r2SCAN+rVV10 predicts that RbMgUTe3 (space group P21/m) has a magnetic moment of 0.50 μB/atom.

r²SCAN predicts that Tl2Mg4Cd2Te7 (space group I-4m2) has a magnetic moment of 0.00 μB/atom.

r²SCAN predicts that IrSb2O6 (space group P42/mnm) has a magnetic moment of 0.00 μB/atom.

r2SCAN+rVV10 gives Cu(OH)Br (space group I4/mmm) (remark: the magnetic order is undecided) a magnetic moment of 0.20 μB/atom.

r2SCAN+rVV10 gives VW2Se2S4 (space group P3m1) a magnetic moment of 0.11 μB/atom.

r2SCAN+U gives La2MgVO6 (space group R-3) a magnetic moment of 0.10 μB/atom.

r²SCAN gives Th2CoC (space group Cmcm) a magnetic moment of 0.00 μB/atom.

r²SCAN predicts that PaS (space group Fm-3m) has a magnetic moment of 0.35 μB/atom.

r²SCAN predicts that Ca2HgGa (space group P2_1/m) has a magnetic moment of 0.00 μB/atom.

r2SCAN+U+rVV10 predicts that CsTlCoCl6 (space group C2) has a magnetic moment of 0.00 μB/atom.

HSE predicts that NaCl-type hafnium(IV) carbide has a magnetic moment of 0.00 μB/atom.

r²SCAN predicts that Na3TaO4 (space group C2/m) has a magnetic moment of 0.00 μB/atom.

r²SCAN predicts that CsNa2NpF6 (space group R3) has a magnetic moment of 0.40 μB/atom.

r²SCAN predicts that TiTaN3 (space group Ibca) has a magnetic moment of 0.00 μB/atom.

GGA-PBEsol predicts that ScMoB4 (space group Immm) has a magnetic moment of 0.00 μB/atom.

r2SCAN+rVV10 gives CsHoTe2 (space group R-3m) (remark: 4f moments left out) a magnetic moment of 0.00 μB/atom.

AM05+SOC predicts that PdNi5 (space group P-6m2) has a magnetic moment of 0.59 μB/atom.

WC predicts that CuV3O8 (space group C2/m) (remark: doubtful: the result may have an error that comes from the set-up or the analysis) has a magnetic moment of 0.00 μB/atom.

r²SCAN gives ZrAuCd (space group P63/mmc) a magnetic moment of 0.00 μB/atom.

r²SCAN gives SrLaSi2 (space group Amm2) a magnetic moment of 0.15 μB/atom.

DFT-LDA gives manganese monoselenide (space group Cmcm) (remark: not the ground state) a magnetic moment of 2.29 μB/atom.

r²SCAN predicts that CrMnB3 (space group Cmcm) (remark: the magnetic order is undecided) has a magnetic moment of 0.00 μB/atom.

r²SCAN gives SrCrFeP2 (space group I-4m2) a magnetic moment of 0.00 μB/atom.

LDA+U gives ScMnCl5 (space group C2/c) (all spins aligned parallel) (remark: doubtful: it relaxed to a cell whose proportions differ from the given one's by over 8%) a magnetic moment of 0.71 μB/atom.

DFT-LDA predicts that LaZn9Al2 (space group I4_1/amd) has a magnetic moment of 0.00 μB/atom.

r²SCAN gives La5Al2 (space group Ibam) a magnetic moment of 0.00 μB/atom.

r2SCAN+U gives LaBiMn2O6 (space group Pmc21) a magnetic moment of 0.80 μB/atom.

r²SCAN predicts that BaBe2Si2O7 (space group Pmn2_1) has a magnetic moment of 0.00 μB/atom.

HSEsol predicts that Zr2Co2Ag (space group Immm) has a magnetic moment of 0.20 μB/atom.

r2SCAN+rVV10 gives Pb2SiSe4 (space group P2_1/c) a magnetic moment of 0.00 μB/atom.

OFR2 predicts that L12 MnPt3 (space group Pm-3m) has a magnetic moment of 1.07 μB/atom. Measurements on it find a saturation moment per atom of 1.03 μB (Cu3Au type, 77 K).

r2SCAN+rVV10 predicts that Cu2Ga2TeS3 (space group C2) has a magnetic moment of 0.00 μB/atom.